Formula  Space group  Case  Functional  Median free path (heat carriers) [nm]  Median speed (heat carriers) [km/s]  Median lifetime (heat carriers) [ps]
monoclinic InIrO4  P2/c, monoclinic  at 300 K  r²SCAN  57  2.8  18
monoclinic BeSiAsP  Cc, monoclinic  at 600 K  r²SCAN  220  3.8  52
tetragonal Al2TeSe2  I41md, tetragonal  at 300 K  r2SCAN+rVV10  170  1.9  68
monoclinic CrPSe2S2  C2/m, monoclinic  at 600 K  r2SCAN+rVV10  39  2.5  15
orthorhombic Sc2InIrO8  Cmmm, orthorhombic  at 300 K  r²SCAN  44  3.1  11
rhombohedral bismuth sulphide  R-3m, rhombohedral  at 300 K  r2SCAN+rVV10  34  1.7  16
monoclinic Sr2Hf3S8  C2/m, monoclinic  at 300 K  r2SCAN+rVV10  61  2.2  26
triclinic NiSeO2  P1, triclinic  at 600 K  r2SCAN+U  15  2.4  5.2
orthorhombic Ca2MgAs2  Cmc21, orthorhombic  at 600 K  r2SCAN+rVV10  12  2.6  4.3
A15 Nb3Pt  Pm-3n, cubic  at 600 K  r²SCAN  14  2.5  6.1
Ca4PtO6  R-3c  at 300 K  r²SCAN  16  3.1  4.2
tetragonal Ba2Ca2Sb2O  I4/mmm, tetragonal  at 300 K  r2SCAN+rVV10  31  2.2  14
AgCu2SbS4  I-42m  at 300 K  r²SCAN  24  1.8  13
MgZn2(AsO4)2  P21/c  at 300 K  r²SCAN  15  2.4  5.3
orthorhombic strontium yttrate  Cmcm, orthorhombic  at 300 K  r²SCAN  24  3.1  7.0
monoclinic Sr5Cr2N6  C2/c, monoclinic  at 300 K  r²SCAN  5.0  1.8  3.3
tetragonal Zn3Ga2Cr12S24  I-4m2, tetragonal  at 600 K  r²SCAN  100  3.3  23
Cu2ZnO3  Pmmn  at 300 K  r²SCAN  30  2.7  12
La2SiO5  P21/c  at 600 K  r²SCAN  15  2.9  3.7
monoclinic BiCuO2  P21/m, monoclinic  at 600 K  r2SCAN+rVV10  22  2.1  9.5
scheelite-type yttrium vanadate  -  at 300 K  r²SCAN  25  3.4  6.1
orthorhombic CaZnZr2N4  Cmcm, orthorhombic  at 300 K  r²SCAN  3.2  3.0  1.2
monoclinic Ca2TaMoO6  P21/c, monoclinic  at 300 K  r2SCAN+U  43  3.3  11
tetragonal CuBe2GaS4  I-42m, tetragonal  at 600 K  r²SCAN  66  3.2  21
tetragonal Ba3Cu3Sc4O12  I4/mcm, tetragonal  at 600 K  r²SCAN  11  2.6  4.4
NiGaF6  R-3  at 600 K  r2SCAN+U  9.7  3.4  2.7